Computed values

tetragonal Ti<sub>2</sub>Ir<sub>3</sub>Al (space group P4/mmm)
functional: MS-PBEl
unit-cell volume (6 atoms): 86.15 Å³

CsCl-type NpAs (space group Pm-3m)
functional: DFT-r2SCAN
unit-cell volume: 45.98 Å³
number of formula units Z: 1

triclinic Bi<sub>16</sub>CrSn<sub>15</sub>O<sub>56</sub> (space group P-1)
functional: DFT-r2SCAN
unit cell volume (88 atoms): 1208 Å³

rhombohedral CsKH<sub>6</sub>GeO<sub>6</sub> (space group R3)
functional: SevenNet-0 (machine-learned potential)
cell volume V (hexagonal axes, Z = 3): 516.3 Å³

HoHCl2 (space group P63/mmc)
functional: r2SCAN+rVV10
volume of the unit cell (Z = 2): 152.6 Å³

orthorhombic YAuAl (space group Pnma)
functional: DFT-r2SCAN
unit cell volume: 248.5 Å³
number of atoms in the cell: 12
volume per atom: 20.71 Å³

SrMg(TeO3)2 (space group P21/c)
functional: DFT-r2SCAN
unit cell volume: 592.4 Å³
number of atoms in the cell: 40

cubic Mg<sub>3</sub>SbAsP<sub>4</sub> (space group P-43m)
functional: WC
volume of the conventional unit cell: 218.1 Å³
number of formula units Z: 1

rhombohedral SrAl<sub>2</sub>Sb<sub>2</sub>O<sub>7</sub> (space group R32)
functional: DFT-r2SCAN
volume of the conventional unit cell (hexagonal axes, 36 atoms): 581.4 Å³

rhombohedral Zr<sub>2</sub>NiGa<sub>3</sub> (space group R-3m)
functional: DFT-r2SCAN
unit-cell volume (hexagonal axes): 290.1 Å³
number of formula units Z: 3

orthorhombic ordered Cd<sub>0.5</sub>Zn<sub>0.5</sub>Te (space group Pmn2<sub>1</sub>)
functional: DFT-PBE
conventional cell volume (8 atoms): 262.7 Å³
volume per atom: 32.83 Å³

Hg2AgAsBr2 (space group I-42d)
functional: r2SCAN+rVV10
unit cell volume (Z = 4): 715.0 Å³